crystal; space group; system; theory; longest distance from H to its first shell of neighbours [Å]; change in volume [%]
C4H12Ag2N4O8Pt; #14; P = 1.5 GPa; HSE06+D3; 1.019; -7.609